Simulation summary

Formula  Space group  Theory  Remark  Result
Sr4Zn3In  I4/mmm  r2SCAN  -  calculated bandgap 0.00 eV
YAg4Zn2  I4/mmm  r2SCAN  -  shortest Zn–Zn bond length 2.62 Å; shortest Ag–Ag bond length 2.73 Å; first-neighbor distance r(Y–Ag) 2.98 Å
Mg8In3  C2/m  r2SCAN  -  intraband plasma frequency 6.80 eV; √⟨v_F²⟩ 10.2 ×10⁵ m/s; product of resistivity and mean free path 11.5 ×10⁻¹⁶ Ω m²; lowest Drude plasma frequency 6.42 eV; largest intraband plasma frequency 7.06 eV; ρλ product along the best axis 10.7 ×10⁻¹⁶ Ω m²
Ce3CuGeS7  P63  r2SCAN  -  E_f -1.73 eV per atom
Zr2Te2Se  P-3m1  r²SCAN+rVV10  -  density of states at the Fermi level 0.33 per eV per atom
Rb3TlV2O8  P-3m1  r2SCAN  -  effective hole mass parallel to the ab plane 3.7 m₀; c-axis hole effective mass 4.0 m₀
GaSb/InxAl1−xAs (x = 0.875) interface (substrate: GaSb(001))  -  HSE06 + spin-orbit coupling  -  CBO (In0.875Al0.125As − GaSb) -0.729 eV; VBO (GaSb − In0.875Al0.125As) 0.588 eV; calculated band gap of GaSb 0.589 eV; calculated band gap of In0.875Al0.125As 0.448 eV
ZrO(SeO3)  P2_12_12_1  r²SCAN+D4  without LO-TO splitting  highest optical phonon frequency at Γ 880 cm⁻¹